Computed values

MS2 run on hexagonal Sc3Ir2Sn3 [P-62m] (remark: doubtful: it includes the strain energy of another functional's geometry) finished: ΔEf = -0.8 eV per atom
r²SCAN+rVV10 with HSE06 band edges run on cubic Mg3HgTe4 [P-43m], Al(Mg), at the chemical potential limit most favorable to the defect finished: E_form at the VBM (q = +1) = -0.97 eV, E_form at the VBM (q = 0) = 0.99 eV, E_form at the VBM (q = -1) = 3.15 eV